Calculated properties

Rh₂NiSn [I4/mmm, no. 139] by r²SCAN → electrons per atom (filled shells, Rh 4d) 8.5, band centre from the Fermi level (filled shells, Rh 4d) -2.61 eV, electrons per atom (filled shells, Ni 3d) 8.7, band centre from the Fermi level (filled shells, Ni 3d) -2.15 eV, electrons per atom (filled shells, Sn 5s) 1.3, band centre from the Fermi level (filled shells, Sn 5s) -8.63 eV
Pd₃Cu₂Ga₄ [C2/m, no. 12] by r²SCAN → electrons per atom (filled shells, Pd 4d) 9.3, band centre from the Fermi level (filled shells, Pd 4d) -3.58 eV, electrons per atom (filled shells, Cu 3d) 9.8, band centre from the Fermi level (filled shells, Cu 3d) -3.00 eV, electrons per atom (filled shells, Ga 4s) 1.1, band centre from the Fermi level (filled shells, Ga 4s) -6.79 eV
TiPd4Zn3 [I4/mmm] by r²SCAN → electrons per atom (filled shells, Ti 3d) 2.8, band centre from the Fermi level (filled shells, Ti 3d) -2.66 eV, electrons per atom (filled shells, Pd 4d) 9.4, band centre from the Fermi level (filled shells, Pd 4d) -3.81 eV, electrons per atom (filled shells, Zn 3d) 10, band centre from the Fermi level (filled shells, Zn 3d) -7.68 eV
NaTlCo₂Cl₆ [C2/c, no. 15] by r2SCAN+U+rVV10 → electrons per atom (filled shells, Tl 6s) 1.9, band centre from the valence band top (filled shells, Tl 6s) -2.99 eV, electrons per atom (filled shells, Tl 6p) 0.7, electrons per atom (filled shells, Co 3d) 7.2, band centre from the valence band top (filled shells, Co 3d) -3.07 eV, electrons per atom (filled shells, Cl 3p) 5.6
Sc9In3O2 [P-3m1] by r²SCAN → electrons per atom (filled shells, Sc 3d) 1.8, band centre from the Fermi level (filled shells, Sc 3d) -1.67 eV, electrons per atom (filled shells, In 5s) 1.2, band centre from the Fermi level (filled shells, In 5s) -6.29 eV, electrons per atom (filled shells, In 5p) 2.9, band centre from the Fermi level (filled shells, In 5p) -2.21 eV
Y₄Ir₃Ga [Pmm2, no. 25] by r²SCAN → electrons per atom (filled shells, Y 4d) 2.0, band centre from the Fermi level (filled shells, Y 4d) -2.25 eV, electrons per atom (filled shells, Ir 5d) 8.2, band centre from the Fermi level (filled shells, Ir 5d) -2.36 eV, electrons per atom (filled shells, Ga 4s) 1.2, band centre from the Fermi level (filled shells, Ga 4s) -6.79 eV
BaSn2Bi3 [Pmmn] by r2SCAN+rVV10 → electrons per atom (filled shells, Ba 5p) 6.0, band centre from the Fermi level (filled shells, Ba 5p) -13.89 eV, electrons per atom (filled shells, Sn 5s) 1.7, band centre from the Fermi level (filled shells, Sn 5s) -6.67 eV, electrons per atom (filled shells, Sn 5p) 2.5, band centre from the Fermi level (filled shells, Sn 5p) -2.57 eV
VCr14Mn [Cmmm] by r²SCAN → electrons per atom (filled shells, V 3d) 3.9, band centre from the Fermi level (filled shells, V 3d) -1.76 eV, electrons per atom (filled shells, Cr 3d) 5.0, band centre from the Fermi level (filled shells, Cr 3d) -2.52 eV, electrons per atom (filled shells, Mn 3d) 5.6, band centre from the Fermi level (filled shells, Mn 3d) -3.38 eV
Nb₂Cr₃Mn [P6₃/mmc, no. 194] by r²SCAN → electrons per atom (filled shells, Nb 4d) 4.2, band centre from the Fermi level (filled shells, Nb 4d) -2.18 eV, electrons per atom (filled shells, Cr 3d) 5.2, band centre from the Fermi level (filled shells, Cr 3d) -1.97 eV, electrons per atom (filled shells, Mn 3d) 5.7, band centre from the Fermi level (filled shells, Mn 3d) -2.39 eV
Zr₂AgIn₂ [C2/m, no. 12] by r²SCAN → electrons per atom (filled shells, Zr 4d) 3.1, band centre from the Fermi level (filled shells, Zr 4d) -1.47 eV, electrons per atom (filled shells, Ag 4d) 9.7, band centre from the Fermi level (filled shells, Ag 4d) -5.27 eV, electrons per atom (filled shells, In 5s) 1.1, band centre from the Fermi level (filled shells, In 5s) -5.98 eV
Y₂Cu₃InGa₄ [P-4m2, no. 115] by r²SCAN → electrons per atom (filled shells, In 5p) 2.3, band centre from the Fermi level (filled shells, In 5p) -3.83 eV, electrons per atom (filled shells, Ga 4s) 1.1, band centre from the Fermi level (filled shells, Ga 4s) -6.75 eV, electrons per atom (filled shells, Ga 4p) 2.5, band centre from the Fermi level (filled shells, Ga 4p) -2.97 eV
Pb2MgReO6 [Fm-3m] by r²SCAN → electrons per atom (filled shells, Pb 6s) 1.9, band centre from the Fermi level (filled shells, Pb 6s) -7.89 eV, electrons per atom (filled shells, Pb 6p) 0.9, band centre from the Fermi level (filled shells, Pb 6p) -5.34 eV, electrons per atom (filled shells, Re 5d) 4.0, band centre from the Fermi level (filled shells, Re 5d) -6.30 eV
La₂W₂O₇(TeO₃)₂ [P-1, no. 2] by r²SCAN → electrons per atom (filled shells, Te 5s) 1.3, band centre from the valence band top (filled shells, Te 5s) -7.76 eV, electrons per atom (filled shells, Te 5p) 1.9, band centre from the valence band top (filled shells, Te 5p) -3.85 eV, electrons per atom (filled shells, O 2p) 4.8, band centre from the valence band top (filled shells, O 2p) -2.32 eV
Cs2Pb2Si2O7 [P-3m1] by r²SCAN → electrons per atom (filled shells, Si 3p) 0.9, band centre from the valence band top (filled shells, Si 3p) -3.79 eV, electrons per atom (filled shells, O 2p) 5.1, band centre from the valence band top (filled shells, O 2p) -2.07 eV
Ba₂YUS₆ [P2₁/c, no. 14] by r2SCAN+rVV10 → electrons per atom (filled shells, Ba 5p) 6.0, band centre from the valence band top (filled shells, Ba 5p) -12.17 eV, electrons per atom (filled shells, Y 4d) 1.8, electrons per atom (filled shells, U 6d) 2.7, electrons per atom (filled shells, U 5f) 2.8, band centre from the valence band top (filled shells, U 5f) -0.93 eV
Sr₂Mg₃Si₄ [C2/m, no. 12] by r²SCAN → electrons per atom (filled shells, Si 3p) 3.8, band centre from the Fermi level (filled shells, Si 3p) -3.04 eV